Formula; Functional; Remark; Result
Tl on amorphous HfSiO4; r2SCAN meta-GGA; a learned potential made the glass; "vacuum WF of the gate electrode with the dielectric removed 3.49 eV; W_sep (unrelaxed) 0.185 J m-2"
CoZr on amorphous HfO2; r2SCAN meta-GGA; a learned potential made the glass; "vacuum WF of the gate electrode with the dielectric removed 3.365 eV; W_sep (unrelaxed) 3.403 J m-2"
Ca3Ru on amorphous ZrO2; r2SCAN meta-GGA; a learned potential made the glass; vacuum WF of the gate electrode with the dielectric removed 2.794 eV
crystalline Tc3Ta on amorphous ZrO2, with 7 interfacial O atoms per nm²; r2SCAN meta-GGA; a learned potential made the glass; "vacuum WF of the gate electrode with the dielectric removed 5.370 eV; W_sep (unrelaxed) 2.599 J m-2"